Calculated properties

LaAu₄In₂ (I4/mmm, no. 139); r²SCAN+SOC; formation energy per atom -0.58 eV per atom
Ba₅Ga₅Sn (P6̄m2, no. 187); PBEsol+SOC; electrical resistivity at 300 K 94.0 μΩ-cm
PbTaS₂ (P6₃/mmc, no. 194); r2SCAN meta-GGA; bulk modulus 78 GPa
TlInVBr₆ (P3̄1c, no. 163); r²SCAN+U+rVV10; V–Br nearest-neighbor distance 2.64 Å; In–Br nearest-neighbor distance 2.69 Å; Tl–Br nearest-neighbor distance 3.25 Å
Hf₂NiP (P2₁/m, no. 11); r2SCAN meta-GGA; plasma frequency ω_p 3.15 eV; root mean square (RMS) electron velocity on the Fermi surface 3.49 ×10⁵ m/s; figure of merit ρ_0λ 19.3 ×10⁻¹⁶ Ω m²; minimum plasma energy ħω_p 1.95 eV; ħω_p (max) 4.53 eV; resistivity–mean free path product along the best axis 10.4 ×10⁻¹⁶ Ω m²
AcVO3 (Imma); r²SCAN+U; E_above_hull 0.0 meV per atom; ρ 8.56 g cm⁻³; formation energy E_f calculated with spin–orbit coupling (SOC) -3.258 eV per atom
Ba₂Ir₂Ga₂B (C2/m, no. 12); r2SCAN meta-GGA; modulus of elasticity in shear 24.0 GPa; tensile modulus 61.1 GPa; Poisson's ratio ν 0.27; ρ 8.03 g cm⁻³; bulk modulus (K) 40.6 GPa; A_U 1.2
InSe/ZrNI bilayer; r²SCAN+rVV10 with HSE06 band edges; conduction band discontinuity ΔE_c (positive if higher in InSe) 0.172 eV